DFT results

Hf₂RuNi (space group P4/mmm, No. 123) by LDA+SOC => density of states within about 0.2 eV of the Fermi level 0.712 states/eV per atom, mean Fermi velocity 3.933 10⁵ m/s
Co3Pt2Cu (space group C2/m), -2.25% biaxial strain in the (001) plane by optPBE-vdW => density of states within about 0.2 eV of the Fermi level 0.855 states/eV per atom, spin polarisation near the Fermi level -62.48 %, largest spin moment on one atom 1.773 μB